At the r2SCAN+rVV10 level, AlGa₄Sb₅ (space group R3m) (at 600 K) shows a frequency below which phonons contribute 50% of κL of 37 cm-1 and a frequency below which phonons contribute 90% of κL of 82 cm-1.
At the r2SCAN level, K₃NpO₆ (space group P2₁/c) (at 300 K) shows a frequency below which phonons contribute 50% of κL of 42 cm-1 and a frequency below which phonons contribute 90% of κL of 540 cm-1.
At the r2SCAN+rVV10 level, Cu₂MnSSnTe₃ (space group Cm) (at 300 K) shows a frequency below which phonons contribute 50% of κL of 30 cm-1 and a frequency below which phonons contribute 90% of κL of 63 cm-1.
At the r2SCAN+rVV10 level, Ag₂CdSSnTe₃ (space group Cm) (at 300 K) shows a frequency below which phonons contribute 50% of κL of 18 cm-1 and a frequency below which phonons contribute 90% of κL of 70 cm-1.
At the r2SCAN level, F₇K₂RbZn₂ (space group I4/mmm) (at 300 K) shows a frequency below which phonons contribute 50% of κL of 55 cm-1 and a frequency below which phonons contribute 90% of κL of 224 cm-1.
According to r2SCAN+rVV10, Cl₃Re (space group R3̄m) (at 300 K) has a frequency below which phonons contribute 50% of κL of 21 cm-1 and a frequency below which phonons contribute 90% of κL of 58 cm-1.
According to r2SCAN, monoclinic AlNbO₄ (at 300 K) has a frequency below which phonons contribute 50% of κL of 78 cm-1 and a frequency below which phonons contribute 90% of κL of 230 cm-1.
According to r2SCAN, AlO₆Sc₃ (space group Cmc2₁) (at 600 K) has a frequency below which phonons contribute 50% of κL of 93 cm-1 and a frequency below which phonons contribute 90% of κL of 352 cm-1.
According to r2SCAN+U, CrIrLaO₆ (space group P3̄1c) (at 600 K) has a frequency below which phonons contribute 50% of κL of 63 cm-1 and a frequency below which phonons contribute 90% of κL of 260 cm-1.
At the r2SCAN level, Cm6HfO12 (space group R-3) (at 300 K) shows a frequency below which phonons contribute 50% of κL of 41 cm-1 and a frequency below which phonons contribute 90% of κL of 104 cm-1.
At the r2SCAN level, Al₂SSi (space group I4̄2d) (at 600 K) shows a frequency below which phonons contribute 50% of κL of 82 cm-1 and a frequency below which phonons contribute 90% of κL of 178 cm-1.
At the r2SCAN+rVV10 level, KNa₂Sb (space group Fm3̄m) (at 300 K) shows a frequency below which phonons contribute 50% of κL of 51 cm-1 and a frequency below which phonons contribute 90% of κL of 127 cm-1.
At the r2SCAN level, Lu₂O₃ (space group R3̄c) (at 600 K) shows a frequency below which phonons contribute 50% of κL of 49 cm-1 and a frequency below which phonons contribute 90% of κL of 138 cm-1.
According to r2SCAN+rVV10, Se₅SnSr₄ (space group I4) (at 300 K) has a frequency below which phonons contribute 50% of κL of 43 cm-1 and a frequency below which phonons contribute 90% of κL of 118 cm-1.